DFT results

Na2O in Pn-3m by MS2 → unit cell volume (6 atoms) 124.0 Å³, volume per atom 20.67 Å³
CaCdF₄ in P4/mmm, No. 123 by PET-OMAD-S+D3(BJ) (machine-learned potential) → unit cell volume 77.63 Å³, number of atoms in the cell 6, volume per atom 12.94 Å³
SiZr₅N₆ in C2/m, No. 12 by LDA → unit cell volume (24 atoms) 266.1 Å³
Y₄Ga₂O₉ in P2₁/c, No. 14 by r2SCAN → unit cell volume (Z = 4) 841.2 Å³, volume per atom 14.02 Å³